First-principles data

formula & space group & system & theory & result \\
\hline
Ba$_2$VS$_4$ & I4/mmm & - & PBEsol+DMFT & electronic heat capacity coefficient γ 24.885 mJ/(mol K²) \\
Bi$_2$Sb$_2$S$_3$ & R$\bar{3}$m & - & r²SCAN+rVV10 & vibrational entropy (50 K) 52.5 J/(mol K); vibrational entropy (100 K) 122.5 J/(mol K); vibrational entropy (200 K) 224.0 J/(mol K); vibrational entropy (298 K) 289.1 J/(mol K); vibrational entropy (600 K) 408.8 J/(mol K); vibrational entropy (1000 K) 497.0 J/(mol K) \\
TaNbC2 & R3m & - & r²SCAN & energy above hull 72 meV/atom; cohesive energy 8.02 eV/atom; states at Fermi level 0.07 per eV per atom; unenhanced Sommerfeld coefficient 0.60 mJ/(mol K²); density 10.86 g/cm³; formation energy with spin-orbit coupling -0.612 eV/atom \\
La$_3$Ag$_9$Zn$_2$ & Immm & - & r²SCAN & energy above hull 49 meV/atom; cohesive energy 3.12 eV/atom; states at Fermi level 0.54 per eV per atom; unenhanced Sommerfeld coefficient 17.9 mJ/(mol K²); density 8.32 g/cm³ \\
PbPa$_2$O$_6$ & P$\bar{3}$m1 & - & r²SCAN & vibrational entropy (50 K) 26.1 J/(mol K); vibrational entropy (100 K) 72.9 J/(mol K); vibrational entropy (200 K) 159.3 J/(mol K); vibrational entropy (298 K) 228.6 J/(mol K); vibrational entropy (600 K) 369.0 J/(mol K); vibrational entropy (1000 K) 480.6 J/(mol K) \\
Sn$_3$TeS$_2$ & Immm & - & r²SCAN+rVV10 & energy above hull 107 meV/atom; cohesive energy 3.51 eV/atom; states at Fermi level 0.03 per eV per atom; unenhanced Sommerfeld coefficient 0.42 mJ/(mol K²); density 5.69 g/cm³; formation energy with spin-orbit coupling -0.324 eV/atom \\
VCo$_3$(111) slab & Pm$\bar{3}$m & 6.0 Å film & PBEsol+DMFT & electronic heat capacity coefficient γ 27.364 mJ/(mol K²) \\
BaSrZnP2 & Cmc21 & - & r²SCAN+rVV10 & vibrational entropy (50 K) 22.5 J/(mol K); vibrational entropy (100 K) 65.5 J/(mol K); vibrational entropy (200 K) 133.0 J/(mol K); vibrational entropy (298 K) 179.0 J/(mol K); vibrational entropy (600 K) 263.5 J/(mol K); vibrational entropy (1000 K) 326.5 J/(mol K) \\